We ran rev-vdW-DF2 on yttrium nickel borocarbide (YNi2B2C) (I4/mmm) and found that its ΔEf is -0.6 eV per atom.

We ran BEEF-vdW on SnPb3Se4 (C2/m) and found that its ΔEf is -0.6 eV per atom.

When Y7Ge (C2/m) is calculated with r²SCAN, the ΔEf is -0.2 eV per atom.

We ran PET-MAD-S 1.6 (machine-learned potential) on Sn5S2SeTe2 (R-3m) and found that its ΔEf is -0.3 eV per atom.